DFT results

[PBEsol+DMFT] rhombohedral nickel subsulphide: max. long-lived d moment (PM state) = 0.088 μ_B, largest instantaneous d-shell magnetic moment = 1.035 μ_B, quasi-particle mass in units of the bare band mass = 1.492